Simulation summary

We ran r²SCAN+rVV10 on C14H8N2 (P21/c) and found that its unit-cell volume is 481.4 Å³ and its number of formula units Z is 2.
We ran r²SCAN on NaCuNb₂S₄ (P6̄m2, hexagonal) and found that its unit-cell volume is 274.7 Å³ and its number of formula units Z is 2.
When W2Rh3Co3 (Amm2) is calculated with DFT-LDA (remark: doubtful), the unit-cell volume (16 atoms) is 198.6 Å³.
When Cs2PbF6 (P-3m1) is calculated with r²SCAN, the unit-cell volume (9 atoms) is 179.0 Å³.
We ran r²SCAN on chalcopyrite TlCuSe₂ and found that its unit-cell volume (Z = 4) is 410.7 Å³.
We ran PET-MAD-S 1.6 (machine-learned potential) on ZrMoN₂ (P6̄m2, hexagonal) and found that its unit-cell volume (4 atoms) is 43.35 Å³.
We ran SevenNet-0 (machine-learned potential) on Ti₂TaPd₃Ge₃ (Amm2, orthorhombic) and found that its unit-cell volume is 287.9 Å³ and its number of atoms in the cell is 18.
We ran r²SCAN+rVV10 on Te₂SO₃ (P1, triclinic) and found that its unit-cell volume is 1223 Å³, its number of atoms in the cell is 60 and its volume per atom is 20.38 Å³.
We ran PET-MAD-S 1.6 (machine-learned potential) on In₄NSb₃ (Cm, monoclinic) and found that its unit-cell volume is 463.5 Å³ and its number of formula units Z is 2.
When Cu2ICl (P-4m2) is calculated with DFT-LDA, the unit-cell volume is 87.73 Å³ and the number of formula units Z is 1.
We ran PET-OMat-S (machine-learned potential) on HfNbO₄ (Pmmn, orthorhombic) and found that its unit-cell volume (Z = 2) is 133.6 Å³.
When ScHf2NbO8 (I-4m2) is calculated with MACE-MPA-0+D3(BJ) (machine-learned potential), the unit-cell volume (24 atoms) is 314.3 Å³.
When HfTiNbAu (P4mm, tetragonal) is calculated with GGA-PBEsol, the unit-cell volume (4 atoms) is 71.15 Å³.
When SrWO4 (I41/amd) is calculated with r²SCAN, the unit-cell volume (Z = 4) is 408.6 Å³.
We ran r²SCAN on BST50 (BaSrTi₂O₆) (Fm3̄m, cubic) and found that its unit-cell volume (40 atoms) is 496.0 Å³.
We ran PBE0-1/3+SOC on Ba₂SrCl₆ (P6̄2m, hexagonal) and found that its unit-cell volume is 250.6 Å³ and its number of atoms in the cell is 9.
When Sc₂InYN₄ (Cmmm, orthorhombic) is calculated with GGA-PBE, the unit-cell volume (16 atoms) is 204.2 Å³ and the volume per atom is 12.76 Å³.
We ran rVV10 on In₂ZrH₆ (P3̄m1, trigonal) (remark: doubtful: it relaxed to a cell whose proportions differ from the given one's by over 8%) and found that its unit-cell volume (Z = 1) is 104.1 Å³.
When chalcopyrite-type BeSiP₂ is calculated with r²SCANh, the unit-cell volume (Z = 4) is 266.1 Å³ and the volume per atom is 16.63 Å³.
When SnGeHfO₆ (P312, trigonal) is calculated with MACE-MPA-0+D3(BJ) (machine-learned potential), the unit-cell volume is 101.4 Å³ and the number of atoms in the cell is 9.
We ran HSE06+D3 on platinum disulfide (PtS₂) (P3̄m1, trigonal) and found that its unit-cell volume is 51.15 Å³ and its number of atoms in the cell is 3.
We ran PET-MAD-S 1.6 (machine-learned potential) on C₄H₇BrClNS₂ (Cc, monoclinic) and found that its unit-cell volume is 882.5 Å³ and its number of formula units Z is 4.
We ran r²SCAN on MgF6 (I4/mmm) and found that its unit-cell volume is 202.0 Å³ and its number of atoms in the cell is 14.
We ran r²SCAN on L10 silver antimony telluride and found that its unit-cell volume (Z = 1) is 112.7 Å³.